DFT results

Calculations on Y3MgC in Pm-3m with DFT (r2SCAN) yield a magnetic moment per atom of 0.22 μ_B/atom.

Calculations on electron transport in monoclinic Cu2Ga2Te3S in C2, monoclinic with r2SCAN with spin–orbit coupling (remark: The undoped crystal's own electrons and holes change the coefficient by 10 μV/K or more up to 10¹⁸ per cm³ at 900 K, and the second set's often at heavier doping and lower temperature too. Those values hang on the gap, and on giving electrons and holes the same relaxation time. r2SCAN usually makes a gap too narrow. HSE06 gives these bands a gap of 1.36 eV) yield a maximum power factor divided by relaxation time at 300 K of 7.5 ×10¹⁰ W/(m K² s), a maximum power factor divided by relaxation time at 600 K of 25 ×10¹⁰ W/(m K² s) and a maximum power factor divided by relaxation time at 900 K of 44 ×10¹⁰ W/(m K² s).

Calculations on orthorhombic HfTa14Nb in Cmmm, orthorhombic with DFT (r2SCAN) yield an unscreened intraband plasma energy of 6.55 eV, a smallest principal value of unscreened ħω_p of 6.04 eV, a ħω of the lowest plasmon of 21.47 eV, a −ε_1/ε_2 at 633 nm of 0.92, a fraction of incident sunlight absorbed by an opaque specimen of 31 % and a visible light transmission (VLT) through a 10 nm film of 47 %.

With DFT (r2SCAN), we obtain for orthorhombic K2PtO2 in Immm, orthorhombic a ΔE_f of -1.21 eV/atom.